First-principles data

Q: What does HSE06+D3 give for Cd1 S5 Zn4 (P3m1)?
A: The total spin moment is 0.00 μB per formula unit.

Q: What does DFT (r2SCAN) give for Li1 O6 Rh3 (I41/amd) (remark: the magnetic order is undecided)?
A: The total magnetic moment per formula unit is 2.0 Bohr magnetons.

Q: What does AM05 give for B2 Co1 Mn1 (I-4m2) (remark: another spin order may be lower)?
A: The total magnetic moment per formula unit is 1.42 μB.

Q: What does r2SCAN+D4 give for orthorhombic Sb2Se3 (Pnma)?
A: The net moment is 0.00 μB/formula unit.

Task: estimate the DFT (r2SCAN) result for Al4 Pt1 Rh2 Ru1 (P4/mmm).
Answer: M_tot 0.00 μB per formula unit

Q: What does r2SCAN+U give for Cu3MgFe2O8 (C2/m)?
A: The total magnetic moment per formula unit is 0.00 Bohr magnetons.

Task: estimate the DFT (r2SCAN) result for La6 O26 Sr21 (Imm2).
Answer: magnetic moment 0.00 μB/formula unit

Q: What does hybrid DFT (HSE06) give for Ba1 F2 Mo1 O3 (P-1)?
A: The total magnetic moment per formula unit is 0.00 μB.

Q: What does OFR2 give for Fe4Ni (I4/m)?
A: The total magnetic moment per formula unit is 11.17 Bohr magnetons.

Q: What does DFT (r2SCAN) give for Ag2 Cu1 Hf1 (P4mm) (remark: the magnetic order is undecided)?
A: The total spin moment per formula unit is 0.06 μB.

Q: What does DFT (PBE) give for MnZn4Se5 (R3m) (remark: other calculations of this phase find no net moment)?
A: The total magnetic moment is 5.0 μB per formula unit.

Task: estimate the DFT (r2SCAN) result for B1 Li3 N2 (I41/amd).
Answer: net moment 0.00 μB/formula unit

Task: estimate the DFT-LDA result for FeCl2 (C2/m) (remark: not the ground state).
Answer: net magnetic moment 0.00 μB per formula unit

Q: What does DFT (r2SCAN) give for PbHf(BO3)2 (R-3)?
A: The total spin moment per formula unit is 0.00 μB.

Task: estimate the DFT (PBE) result for In4 Pd5 Tb1 (R-3m) (remark: 4f moments left out).
Answer: magnetic moment 0.00 μB/formula unit

Task: estimate the DFT (PBEsol) result for CoRh3 (Cmmm) (remark: another spin order may be lower).
Answer: total magnetic moment per formula unit 2.31 Bohr magnetons

Q: What does DFT (r2SCAN) give for Cd2 Mn1 Pd3 (P2/m)?
A: The magnetic moment is 0.00 μB per formula unit.

Task: estimate the DFT (r2SCAN) result for B1 Pt2 Ta1 (P-3m1).
Answer: magnetic moment 0.00 μB/formula unit

Q: What does DFT (PBEsol) give for Fe3 Ni8 Ru1 (C2/m) (remark: another spin order may be lower)?
A: The total magnetic moment is 13.45 μB/formula unit.

Task: estimate the DFT-LDA result for 1T-VTe2 (P-3m1).
Answer: magnetic moment 0.48 μB/formula unit

Task: estimate the WC result for Cr2 Hf1 N2 Ti1 (Pm) (remark: another spin order may be lower).
Answer: magnetic moment 1.47 μB per formula unit

Task: estimate the r2SCAN+rVV10 result for F8 Hg2 K1 (C2/m).
Answer: total magnetic moment 0.00 μB/formula unit

Task: estimate the DFT (r2SCAN) result for Bi31 Fe1 O32 Se16 (P4mm) (remark: the magnetic order is undecided).
Answer: net moment 5.00 μB/formula unit

Q: What does DFT (r2SCAN) give for Cr5 Fe2 Mn1 Nb4 (Amm2)?
A: The net magnetic moment is 1.87 μB/formula unit.

Q: What does DFT (r2SCAN) give for Be2TaN3 (Cc)?
A: The total magnetic moment is 0.00 μB/formula unit.

Task: estimate the DFT (r2SCAN) result for Ag2 Ca6 Sb1 Te9 (P-31m).
Answer: net magnetic moment 0.00 μB/formula unit

Task: estimate the DFT (PBE) result for CsNaTiO3 (Cmcm).
Answer: magnetic moment 0.00 μB/formula unit

Q: What does DFT (r2SCAN) give for Cl24 Cu5 Ga5 Hg2 (P2)?
A: The total magnetic moment is 0.00 μB/formula unit.

Task: estimate the HSE12s result for In1 O6 Ru1 Sr2 (Fm-3m) (remark: not the ground state).
Answer: magnetic moment per formula unit 3.0 μB

Task: estimate the DFT (r2SCAN) result for O1 P1 Y1 Zn1 (R-3m).
Answer: net magnetic moment 0.00 μB per formula unit

Q: What does r2SCAN+rVV10 give for Ag1 Al2 Cu1 O4 (C2/c)?
A: The M_tot is 0.00 μB per formula unit.

Task: estimate the r2SCAN+rVV10 result for B8 C8 Nd7 S3 Se1 Te1 (P1) (remark: 4f moments left out).
Answer: magnetic moment per formula unit 0.00 μB